tetragonal Ru2AgZn9 (#123) by r2SCAN meta-GGA → interband ε_2 at 3 eV 15, interband ε_2 at 5 eV 6.9
trigonal Sc3MgIr8 (#156) by r2SCAN meta-GGA → interband ε_2 at 0.5 eV 77, interband ε_2 at 0.75 eV 65, interband ε_2 at 1 eV 57, interband ε_2 at 1.25 eV 52, interband ε_2 at 1.5 eV 43, interband ε_2 at 2 eV 38
orthorhombic Ca3LaAu2 (#26) by r2SCAN meta-GGA → interband ε_2 at 0.5 eV 89, interband ε_2 at 0.75 eV 55, interband ε_2 at 1 eV 31, interband ε_2 at 1.25 eV 25, interband ε_2 at 1.5 eV 20, interband ε_2 at 2 eV 11
orthorhombic CoRh3 (#44) by r2SCAN meta-GGA → interband ε_2 at 0.5 eV 161, interband ε_2 at 0.75 eV 80, interband ε_2 at 1 eV 63, interband ε_2 at 1.25 eV 63, interband ε_2 at 1.5 eV 54, interband ε_2 at 2 eV 37
trigonal La2Ag6Zn (#164) by r2SCAN meta-GGA → interband ε_2 at 3 eV 6.6, interband ε_2 at 5 eV 6.9
hexagonal Pd2AgAu3In3 (#189) by r2SCAN meta-GGA → interband ε_2 at 0.5 eV 97, interband ε_2 at 0.75 eV 77, interband ε_2 at 1 eV 44, interband ε_2 at 1.25 eV 20, interband ε_2 at 1.5 eV 13, interband ε_2 at 2 eV 7.8
tetragonal Sc4MgIr5 (#123) by r2SCAN meta-GGA → interband ε_2 at 3 eV 7.3, interband ε_2 at 5 eV 17
tetragonal Ba4Pd2Au (#122) by r2SCAN meta-GGA → interband ε_2 at 0.5 eV 36, interband ε_2 at 0.75 eV 28, interband ε_2 at 1 eV 28, interband ε_2 at 1.25 eV 18, interband ε_2 at 1.5 eV 16, interband ε_2 at 2 eV 7.5
hexagonal Sc3AuAl3Ge2 (#189) by r2SCAN meta-GGA → interband ε_2 at 0.5 eV 48, interband ε_2 at 0.75 eV 30, interband ε_2 at 1 eV 29, interband ε_2 at 1.25 eV 22, interband ε_2 at 1.5 eV 24, interband ε_2 at 2 eV 20
monoclinic PdInTe4 (#12) by r2SCAN+rVV10 → interband ε_2 at 0.5 eV 58, interband ε_2 at 0.75 eV 56, interband ε_2 at 1 eV 51, interband ε_2 at 1.25 eV 40, interband ε_2 at 1.5 eV 34, interband ε_2 at 2 eV 18
orthorhombic GeNbS3 (#62) by r2SCAN+rVV10 → interband ε_2 at 0.5 eV 5.4, interband ε_2 at 0.75 eV 4.3, interband ε_2 at 1 eV 6.4, interband ε_2 at 1.25 eV 16, interband ε_2 at 1.5 eV 13, interband ε_2 at 2 eV 7.6
tetragonal V4Mo4Cr (#139) by r2SCAN meta-GGA → interband ε_2 at 0.5 eV 71, interband ε_2 at 0.75 eV 47, interband ε_2 at 1 eV 44, interband ε_2 at 1.25 eV 41, interband ε_2 at 1.5 eV 34, interband ε_2 at 2 eV 29
LaRhAs (P-6m2) by r2SCAN meta-GGA → interband ε_2 at 3 eV 8.1, interband ε_2 at 5 eV 10
monoclinic Ca2LaNi2 (#15) by r2SCAN meta-GGA → interband ε_2 at 3 eV 10, interband ε_2 at 5 eV 3.3
monoclinic In3Ga2Bi2 (#12) by r2SCAN+rVV10 → interband ε_2 at 0.5 eV 90, interband ε_2 at 0.75 eV 72, interband ε_2 at 1 eV 69, interband ε_2 at 1.25 eV 55, interband ε_2 at 1.5 eV 49, interband ε_2 at 2 eV 30
trigonal Y3P2S (#164) by r2SCAN meta-GGA → interband ε_2 at 3 eV 7.1, interband ε_2 at 5 eV 8.2